* WPtSe2Te2 (P-3m1): vdW-DF-C09 (remark: doubtful: differences from other cells or methods may come from unequal k-meshes, smearings or other settings) elastic constant C44 30.05 GPa
* Cu₂MgSiTeSe₃ (Cm, No. 8): r2SCAN electronic permittivity 7.74, ionic permittivity 2.04, refractive index 2.78, birefringence 0.164, reflectance below the gap 0.222, electronic polarisability 30.8 Å³ per formula unit
* InP4N7 (Pmn21): r2SCAN highest mode slope 1.7 cm-1/GPa, highest mode Gruneisen parameter 0.15, least Gruneisen parameter of modes from 50 cm-1 -0.06, bulk modulus 118 GPa
* monoclinic Ga₂O₃(100)/cubic GaN(110): r²SCAN+rVV10 work of separation 1.81 J/m², shortest distance across 1.84 Å, interface dipole -0.171 eV
* ScHfAu₄ (Cmmm, No. 65): r2SCAN volume 18.2 Å³/atom
* IrSi₂ (Fm3̄m, No. 225): r2SCAN volume 15.2 Å³/atom
* KBeGaCl₄ (P2₁/m, No. 11): r²SCAN+rVV10 nearest neighbours (Be–Cl) 2.01 Å, nearest neighbours (Ga–Cl) 2.86 Å, nearest neighbours (K–Cl) 3.05 Å
* Hf2IrAl5 (C2/m): optB88-vdW density of states within about 0.2 eV of the Fermi level 0.442 states/eV per atom
* Gd₂InSbO₇ (Imma, No. 74), recoil-free γ-ray resonance absorption by gadolinium-155: r2SCAN mean isomer shift against a source in SmPd3 0.58 mm/s
* SrNiF6 (R-3m), -1.5% biaxial strain in the (11-20) plane: PBE0 calculated smallest direct gap 4.512 eV
* KTm₂Cu₃Se₅ (Cmcm, No. 63): r2SCAN elastic constant (C44) 27.0 GPa, elastic constant (C55) 28.0 GPa, elastic constant (C66) 31.6 GPa
* Mg₃IrIn₃Ge₂ (P6̄2m, No. 189): r2SCAN shear modulus 24.4 GPa, Young's modulus 65.7 GPa, Poisson ratio 0.35, density 6.82 g/cm³, hydrostatic bulk modulus 71.4 GPa, universal anisotropy index 0.18
* Li₂GaAlTe₄ (I4̄, No. 82): r²SCAN+rVV10 quadrupole coupling size (Al) 0.724 MHz, highest NQR line (Al) 0.217 MHz, field gradient Vzz (Te) -33.2 ×10²¹ V/m², field gradient's asymmetry (Te) 0.88
* Y5MgZn6 (Immm): r2SCAN wavelength (dip in reflectance) 720 nm, reflectance (dip in reflectance) 48 %
* trigonal SrMg₂Bi₂(101̄1)/tetragonal Zr₃GeO₈(101) stack, fit 2: r²SCAN+rVV10 with HSE06 band edges valence offset (film less substrate) 4.70 eV, conduction offset (film less substrate) -0.451 eV
* Mg₁₂Ag₆Al (R3̄, No. 148): r2SCAN permittivity at 633 nm (ε1) -26, permittivity at 633 nm (ε2) 15